DFT results

compound	space group	case	lab value	method	remark	result
monoclinic Ni4ZnO5	C2/m	evaluated at temperature T = 300 K	-	r2SCAN+U	-	ω at 50% κ_ph accumulation (100 nm grains) 119 cm^-1; ω at 90% κ_ph accumulation (100 nm grains) 281 cm^-1
monoclinic As2Se2S	C2/m	-	-	r2SCAN+rVV10	-	average on-site force constant of As 119 N/m; average on-site force constant of Se 97 N/m; average on-site force constant of S 102 N/m
MnGeI4	C2/m	-	-	r2SCAN+U+rVV10	-	exfoliation energy per unit area 13.1 meV Å⁻²; energy cost per atom of exfoliating a layer 66 meV atom⁻¹; depth of the monolayer valence band maximum below the vacuum level 6.01 eV
monoclinic Ag2InSb	P21/m	-	-	LDA	doubtful: it includes the strain energy of another functional's geometry	ΔE_f 0.06 eV/atom
KCuZrTe2Se	Cmcm	-	-	r2SCAN+rVV10	-	calculated band gap 0.00 eV
triclinic C20H36N6NiS2	P-1	-	-	r2SCAN+rVV10	-	average partial charge on nitrogen by Bader partitioning -1.26 e; average partial charge on hydrogen by Bader partitioning 0.07 e; average partial charge on nickel by Bader partitioning 0.91 e; average partial charge on carbon by Bader partitioning 0.19 e; average partial charge on sulfur by Bader partitioning 0.13 e
monoclinic Ti4Pb2O9F2	C2/m	-	-	perturbation theory (r2SCAN+U)	-	high-frequency dielectric constant ε_∞ used in the AMSET calculation 5.3
TiO2	P42/mnm	Mn migration by the interstitial mechanism, rutile, charge +3, unpaired electrons: 4	-	HSE06	-	migration energy barrier along the [0 0 1] direction 0.55 eV
triclinic Zr3HfO8	P1	V_Hf center	-	r2SCAN with HSE06 band edges	further charges may be stable	trap level E_t − E_v (-/2-) 1.73 eV; trap depth E_c − E_t (-/2-) 3.81 eV; trap level E_t − E_v (2-/4-) 1.80 eV; trap depth E_c − E_t (2-/4-) 3.73 eV
C6H11NO4	C2	-	-	r2SCAN+rVV10 shifted to the HSE06 gap	-	refractive index n (λ → ∞) 1.58; high-frequency relative permittivity 2.50; n(589 nm) 1.59; long-wavelength birefringence 0.059; birefringence at 589 nm 0.063; reciprocal dispersive power 66
(1 0 0) orthorhombic Nb2CaO6 surface	Pbcn	half a layer of Ca termination above O, from the bulk band edges	-	r²SCAN	-	surface ionization potential 3.96 eV
alpha-PbO2-type MnF2	-	-	-	r2SCAN+U	-	average vibrational frequency of the manganese atoms 201 cm^-1; average vibrational frequency of the fluorine atoms 264 cm^-1
YF3 (010) with a Cr (110) overlayer	-	-	-	r2SCAN+rVV10	this method failed a lab check: a work of adhesion's change between two substrates	interface separation energy 0.68 J m-2; W_ad (capped at 2γ_metal) 0.68 J m-2; Young–Dupré contact angle 141 deg
zincblende SiGe	-	(F_i + V_Si) complex, chemically ordered alloy	-	r²SCAN	v_Si–F_i(-1) can rearrange into a lower defect; F_i can rearrange into a lower defect	association energy (positive if bound) for V_Si^0 + F_i^- → (V_Si–F_i)^- 1.35 eV
triclinic Zn2Mg3S4Te	P1	-	-	GGA-PBEsol	-	direction-averaged hole mass m_h (harmonic mean) 0.559 m₀; G_Hill 20.68 GPa; polycrystalline Young's modulus (Hill) 55.55 GPa; maximum phonon frequency at Γ (simulation cell) 347.9 cm^-1; enthalpy of mixing ΔH_mix from the I-4 end members Zn5S4Te and Mg5S4Te 18.27 meV atom⁻¹; Poisson's ratio from the Hill-averaged bulk and shear moduli 0.343
monoclinic In2Li2SiSe6	Cc	Mg_Li center, 4a site at (0.21, 0.3, 0.67)	-	HSE06	further charges may be stable	trap level E_t − E_v (+/0) 2.41 eV; trap depth E_c − E_t (+/0) 0.05 eV
NiCuAl	I4mm	-	-	MACE-MPA-0 (machine-learned potential)	-	lowest optical phonon frequency at Γ (imaginary shown as negative) 187.3 cm^-1
orthorhombic Ga2Ca5Sb6	Pbam	O_Sb center, Wyck. 4h, x/a = 0.02, y/b = 0.4, z/c = 0.5, allowed chemical potentials that minimize the defect's E_f	-	r2SCAN+rVV10 with HSE06 band edges	-	defect formation energy at the valence band maximum (q = -1) 1.42 eV
Im-3m Cr(110) on Fm-3m Cs2PbCl6(110), fit 2	-	-	-	r2SCAN+rVV10 with HSE06 band edges	this method failed a lab check: a barrier's change between two metals on one substrate	n-type SBH 0.465 eV; p-type SBH 1.96 eV
monoclinic BiBaPS4	C2/m	-	-	GGA-PBEsol	-	average DOS within approximately ±0.4 eV of the Fermi level 0.322 states/eV per atom
orthorhombic Ga2Ag10Sr	Fmmm	-	-	r²SCAN	-	lightness in the CIE L*a*b* color space 91; color coordinate a* 0.00; b* coordinate in CIELAB colour space 5; chroma (C*_ab) 5
YOF (0001) with a TiAl (101) overlayer	-	-	-	r2SCAN+rVV10	this method failed a lab check: a work of adhesion's change between two substrates	interface separation energy 0.540 J m-2; W_ad (capped at 2γ_metal) 0.544 J m-2; Young–Dupré contact angle 137 deg
tetragonal BiSn4Pd15	P4/mmm	-	-	r²SCAN	-	main component V_zz of the EFG tensor at Bi 8.60 ×10²¹ V/m²; (V_xx − V_yy)/V_zz at the Bi site 0.00; magnitude of C_Q(Bi) 87.7 MHz; position of the highest-frequency peak in the bismuth NQR spectrum 14.6 MHz
tetragonal V3P	P42/n	nonmagnetic calculation	-	r²SCAN	-	V/N 12.7 Å³/atom
eulytine (Bi4Si3O12)	-	-	a = 10.27 Å (eulytite)	PBE+D3	-	a-axis lattice constant 10.320 Å
monoclinic Pt3CrTe8	C2/m	-	-	HSE12s	-	calculated band gap 0.00 eV
PF3	Ama2	+1.5% biaxial strain in the (100) plane, other dimensions held	-	G0W0+BSE	-	binding energy of the first direct exciton 2.945 eV; E_X (lowest bright state) 7.576 eV; refractive index at λ = 589 nm from the Bethe–Salpeter equation 1.388
orthorhombic Sc2EuSe4	Pnma	-	-	r2SCAN+U	-	mean Eu spin moment together with the spin it induces in its surroundings 6.98 μB
Ca2H2(CN2)	P-3m1	-	-	r²SCAN	-	average electron effective mass 1.00 m₀
tetragonal Cu2MgSiS4	I-42m	-	-	r2SCAN+D3(BJ)	-	lowest optical phonon frequency at Γ (imaginary shown as negative) 87.92 cm^-1; orientationally averaged electronic relative permittivity ε_r,∞ 6.081; direction-averaged n(0) 2.466; extraordinary minus ordinary refractive index 0.085
1L-BiOI in contact with Cr (110)	-	-	-	r2SCAN+rVV10	-	unrelaxed work of separation W_sep 0.854 J m-2; interfacial spacing 2.477 Å; work function Φ of the contact 5.002 eV; change in E_vac after adding the 2D layer -0.826 eV
orthorhombic Ru3NbSc2	Cmmm	-	-	r²SCAN	-	ε_2^inter(3 eV) 22; ε_2^inter(5 eV) 15